Calculated properties

AgAu2O4 in I41/a
functional: r²SCAN
silver electric field gradient (EFG) asymmetry parameter: 0.00
EFG tensor eigenvalue V_zz for O: -12.6 ×10²¹ V/m²
oxygen electric field gradient (EFG) asymmetry parameter: 0.51
O quadrupolar coupling constant C_Q (absolute value): 7.79 MHz
frequency of the uppermost O NQR line: 2.23 MHz

rhombohedral NiIrF₆ in R-3
functional: r²SCAN+U
nickel electric field gradient (EFG) asymmetry parameter: 0.00
EFG tensor eigenvalue V_zz for F: 18.1 ×10²¹ V/m²
fluorine electric field gradient (EFG) asymmetry parameter: 0.12

tetragonal MgTi₂MnIr₂Al₂ in P-4m2
functional: r²SCAN
manganese electric field gradient (EFG) asymmetry parameter: 0.00
Mn quadrupolar coupling constant C_Q (absolute value): 1.32 MHz
frequency of the uppermost Mn NQR line: 0.396 MHz
EFG tensor eigenvalue V_zz for Al: 0.32 ×10²¹ V/m²
aluminum electric field gradient (EFG) asymmetry parameter: 0.36
Al quadrupolar coupling constant C_Q (absolute value): 1.15 MHz

hexagonal HfAu₂Zn₃ in P6/mmm
functional: r²SCAN
hafnium electric field gradient (EFG) asymmetry parameter: 0.00
EFG tensor eigenvalue V_zz for Zn: 3.13 ×10²¹ V/m²
zinc electric field gradient (EFG) asymmetry parameter: 0.50

MoRhPdPt in P4mm
functional: r²SCAN
molybdenum electric field gradient (EFG) asymmetry parameter: 0.00
EFG tensor eigenvalue V_zz for Rh: 3.47 ×10²¹ V/m²
rhodium electric field gradient (EFG) asymmetry parameter: 0.00

tetragonal HfRhPt₆ in P4/mmm
functional: r²SCAN
hafnium electric field gradient (EFG) asymmetry parameter: 0.00
EFG tensor eigenvalue V_zz for Rh: 2.41 ×10²¹ V/m²
rhodium electric field gradient (EFG) asymmetry parameter: 0.00

CoIrAl2 in P4/mmm
functional: r²SCAN
cobalt electric field gradient (EFG) asymmetry parameter: 0.00
EFG tensor eigenvalue V_zz for Al: -0.11 ×10²¹ V/m²
aluminum electric field gradient (EFG) asymmetry parameter: 0.00

cubic K₄Ca(CN₂)₃ in Im-3m
functional: r²SCAN
carbon electric field gradient (EFG) asymmetry parameter: 0.00
EFG tensor eigenvalue V_zz for N: 2.10 ×10²¹ V/m²
nitrogen electric field gradient (EFG) asymmetry parameter: 0.00
N quadrupolar coupling constant C_Q (absolute value): 1.04 MHz
frequency of the uppermost N NQR line: 0.778 MHz

trigonal NiPtIrO₆ in P-31c
functional: r²SCAN+U
nickel electric field gradient (EFG) asymmetry parameter: 0.00
EFG tensor eigenvalue V_zz for O: -9.75 ×10²¹ V/m²
oxygen electric field gradient (EFG) asymmetry parameter: 0.41